First-principles data

| Formula | Space group | Functional | Remark | Total magnetic moment [μB per formula unit] |
|---|---|---|---|---|
| rhombohedral Cu$_{3}$K$_{4}$Sn$_{20}$ | R3 | r2SCAN+rVV10 | - | 0.00 |
| trigonal AsNOTh$_{2}$ | P3m1 | HSE06 | - | 0.00 |
| PbMn2O3(CO3) | P-1 | r2SCAN+rVV10 | - | 2.0 |
| tetragonal NSc$_{2}$ | I4$_{1}$/amd | r²SCAN | - | 0.8 |
| monoclinic As$_{2}$Cs$_{4}$Li$_{2}$SiTe$_{2}$ | P2/c | r2SCAN+rVV10 | - | 0.00 |
| trigonal K$_{4}$MgTe$_{9}$Ti$_{4}$ | P3m1 | r²SCAN | the magnetic order is undecided | 4.00 |
| orthorhombic Ce$_{2}$CuMg$_{4}$Pt | Amm2 | r²SCAN | another spin order may be lower | 2.33 |
| Rb2Bi2Mn2O7 | P-3m1 | PBE+U | another spin order may be lower | 8.00 |
| hexagonal Al$_{6}$FeSi$_{2}$ | P$\bar{6}$2m | r²SCAN | - | 0.00 |
| orthorhombic CoFeMnPd | Pmmm | PBE | another spin order may be lower | 8.57 |
| tetragonal Be$_{4}$CuO$_{5}$ | P$\bar{4}$m2 | r2SCAN+U | - | 0.00 |
| rhombohedral Al$_{2}$O$_{6}$TiV | R$\bar{3}$ | r²SCAN | - | 0.00 |
| monoclinic Bi$_{3}$InO$_{16}$Ta$_{4}$ | P2 | r2SCAN+rVV10 | - | 0.00 |
| monoclinic Fe$_{4}$O$_{7}$Sr | C2/c | r²SCAN | - | 0.00 |
| rhombohedral B$_{2}$BeO$_{6}$Ti | R$\bar{3}$ | r²SCAN | - | 0.00 |
| MnPtSb | P42/mmc | revTPSS | another spin order may be lower | 4.52 |